rhombohedral bismuth nickel titanium oxide (BiNi2TiO6) (space group R-3, rhombohedral) / r²SCAN+U+rVV10 (remark: the magnetic order is undecided) / net magnetic moment 0.00 μB per formula unit
tetragonal ErSi2 / HSE06 (remark: doubtful: it relaxed to a cell whose proportions differ from the given one's by over 8%; another spin order may be lower) / total magnetization per formula unit 2.19 μB
monoclinic cesium rubidium beryllium oxide (CsRbBe2O3) (space group C2/m, monoclinic) / r²SCAN+rVV10 / total magnetic moment per formula unit 0.00 μB
Pt2FeSi (space group Fmmm) / r²SCAN (remark: another spin order may be lower) / total spin moment per formula unit 2.84 μB
PbFCl-type GdOCl / HSE06 (remark: other calculations of this phase find no net moment) / total spin moment 7.00 μB per formula unit
tetragonal TiCo5Bi intermetallic (space group P4/mmm, tetragonal) / r²SCAN (remark: the magnetic order is undecided) / total spin moment 6.70 μB/formula unit
hexagonal potassium tantalum selenide (K2TaSe2) (space group P63/mmc, hexagonal) / r²SCAN+rVV10 / magnetic moment per formula unit 0.00 μB
hexagonal uranium iron boride (UFe4B) (space group P6/mmm, hexagonal) / PBEsol+SOC (remark: doubtful; another spin order may be lower) / net magnetic moment 2.59 μB/formula unit
trigonal scandium hafnium nitride (ScHf2N) (space group P3m1, trigonal) / r²SCAN / total magnetic moment 0.00 μB/formula unit
tetragonal iridium palladium arsenide (IrPd5As) (space group P4/mmm, tetragonal) / MS-B86bl (remark: another spin order may be lower) / net magnetic moment 1.46 μB/formula unit
orthorhombic PbSiO4 (space group Cmcm, orthorhombic) / r²SCAN+rVV10 / magnetic moment 0.00 μB per formula unit
orthorhombic Th2Ir2In intermetallic (space group Cmmm, orthorhombic) / r²SCAN / net magnetic moment 0.00 μB/formula unit
cubic niobium nitride (Nb3N4) (space group I-43d, cubic) / r²SCAN / magnetic moment per formula unit 0.00 μB
orthorhombic SrCd4 intermetallic (space group Imma, orthorhombic) / r²SCAN / total magnetization per formula unit 0.00 μB
orthorhombic lead protactinium oxide (Pb2Pa2O7) (space group Cmmm, orthorhombic) / r²SCAN / total magnetization per formula unit 0.00 μB
monoclinic lithium lead rhodium oxide (Li4PbRhO6) (space group C2, monoclinic) / r²SCAN / net moment per formula unit 1.00 μB
ScFe2O4 (space group I41/a) / PBE+U / magnetic moment per formula unit 0.00 μB
orthorhombic LaYNi10 intermetallic (space group Pmmm, orthorhombic) / r²SCAN / net magnetic moment 3.62 μB/formula unit
rhombohedral Ag3BiS2Br2 (space group R-3m, rhombohedral) / r²SCAN+rVV10 / magnetic moment per formula unit 0.00 μB
Rb2HfS4 (space group Pbca) / r²SCAN+rVV10 / net magnetic moment 0.00 μB/formula unit
tetragonal Pt4NiCu3 intermetallic (space group P4/mmm, tetragonal) / HSE06 (remark: another spin order may be lower) / magnetic moment per formula unit 1.57 μB
tetragonal vanadium manganese arsenide (VMnAs) (space group P4/nmm, tetragonal) / PBEsol / net moment 0.00 μB/formula unit
hexagonal Li2RhPt intermetallic (space group P-6m2, hexagonal) / r²SCAN+rVV10 / net moment per formula unit 0.2 μB
BaSiO3 (space group P212121) / r²SCAN+rVV10 / magnetic moment per formula unit 0.00 μB
MoCo5Pt6 (space group Immm) / PBEsol (remark: another spin order may be lower) / M_tot 8.94 μB per formula unit
monoclinic tantalum niobium molybdenum sulfide (TaNb2MoS8) (space group Cm, monoclinic) / r²SCAN+rVV10 / magnetic moment 0.99 μB/formula unit
tetragonal samarium bismuth titanium oxide (Sm2Bi2Ti3O12) (space group I4/mmm, tetragonal) / r²SCAN (remark: 4f moments left out) / total spin moment per formula unit 0.00 μB
tetragonal magnesium copper arsenide (MgCu4As2) (space group P42/mnm, tetragonal) / PBEsol / magnetic moment 0.00 μB per formula unit
SrTiO3 (space group Cmcm) / r²SCAN+rVV10 / magnetic moment 0.00 μB per formula unit
rhombohedral zinc iron oxide (ZnFe3O6) (space group R-3, rhombohedral) / r²SCAN+U / net moment 4.0 μB/formula unit
Li2ZnS2 (space group P3m1) / r²SCAN / net magnetic moment 0.00 μB/formula unit
rhombohedral Li4CaBi2 intermetallic (space group R-3m, rhombohedral) / PBE / net magnetic moment 0.00 μB/formula unit